Calculated properties

According to r²SCAN, defect chalcopyrite Ga2CoS4 has a hole effective mass in the ab plane of 2.4 m_e and a mh* along c of 19 m_e. At the r²SCAN+U level, CrLi2O2 in Immm shows an a-axis hole mass mh,a of 1.8 m_e, a mh* along c of 5.4 m_e and a hole effective mass along the b axis of 31 m_e. According to r²SCAN, SnGeF6 in C2/c has a hole band mass in a direction inclined at 8° to [100] of 3.1 m_e, a hole effective mass along the b axis of 12 m_e and a hole eff. mass (8° from ab-plane normal) of 13 m_e. According to r²SCAN+U, Na3MnRh3O8 in R-3m has a hole effective mass in the ab plane of 3.6 m_e and a mh* along c of 6.8 m_e.